According to DFT (r2SCAN), YZn2MoO6 (space group P4_2/n, no. 86) (remark: the magnetic order is undecided) has a total spin moment of 1.0 μB/formula unit.
According to DFT-PBEsol, Sr2RuAlO6 (space group Fm-3m) (remark: not the ground state) has a total spin moment of 2.52 μB/formula unit.
At the DFT-PBE level, ScCr2Te4 (space group C2/m, no. 12) shows a total spin moment of 6.95 μB/formula unit.
At the OFR2 level, WCo3 (space group P-6m2, no. 187) (remark: other calculations of this phase find no net moment) shows a total spin moment of 4.05 μB/formula unit.